## RbGdSe2 (rubidium gadolinium selenide) (R-3m)
r²SCAN+rVV10 results
ω_max: 197 cm^-1
frequency of the uppermost LO branch as q → 0: 196 cm^-1
phonon band center: 111 cm^-1
Debye characteristic temperature from the first moment of the phonon spectrum: 213 K
largest phonon band gap: 0 cm^-1
energy of zero-point lattice vibrations: 20.7 meV/atom

## Sc3Se2S (Immm), ε_[001] = +1%, uniaxial
HSE06 results
minimum optical phonon frequency ω_min at the Γ point (imaginary modes negative): 95.35 cm^-1

## TlAcCl (R-3m)
r²SCAN+rVV10 results
density-of-states mass of conduction electrons: 0.57 m₀
Nc at room temperature: 1.1e+19 cm⁻³
splitting between the lowest and second-lowest conduction bands: 0.55 eV
hole effective mass: 2.0 m₀
m*_DOS,h: 3.6 m₀
VB effective density of states at room temperature: 1.7e+20 cm⁻³

## Sb2TeS2 (R3m)
perturbation theory (r²SCAN) results
ion-clamped dielectric constant passed to AMSET: 20.6

## CaMgSn6 (P4/mmm), Hf substituting for Ca, 1 in 4
PBEsol results
DOS within ~0.4 eV of EF: 0.465 states/eV per atom

## sulvanite Cu3VS4 (P-43m), N on S's site, in the growth that favours it most
r²SCAN with HSE06 band edges results
remark: further charges may be stable
formation energy for EF in the middle of the band gap: 2.14 eV

## Ca2YbAsCl3 (P4/mmm)
r²SCAN+rVV10 results
Bader volume averaged over Ca sites: 13.6 Å^3
Bader volume averaged over Yb sites: 17.0 Å^3
Bader volume averaged over As sites: 38.8 Å^3
Bader volume averaged over Cl sites: 33.2 Å^3

## Li4CoPdO6 (lithium cobalt palladium oxide) (C2)
r²SCAN+U results
effective mass of holes in the b direction: 2.7 m₀
a-axis hole mass mh,a: 3.3 m₀
hole effective mass mh* normal to the (001) plane: 3.8 m₀

## Ba2CePaO6 (Fm-3m)
r2SCAN results
formation energy relative to the convex hull: 70 meV/atom
crystal binding energy relative to isolated atoms: 6.65 eV/atom
calculated density: 6.79 g cm⁻³
spin-orbit-corrected formation energy per atom: -3.518 eV/atom

## BiGeTe3 (P-31m)
r²SCAN+D4 results
calculated density: 6.40 g cm⁻³
energy above the convex hull of competing phases: -33 meV/atom

## Yb2O2(SO4) (C2/c)
HSE06 results
calculated electronic band gap: 4.28 eV

## CaAsP2 (P-1)
r2SCAN results
phonon band center: 220 cm^-1
Debye characteristic temperature from the first moment of the phonon spectrum: 422 K
largest phonon band gap: 55 cm^-1
energy of zero-point lattice vibrations: 40.9 meV/atom
specific heat cv at 298 K: 0.505 J/(g K)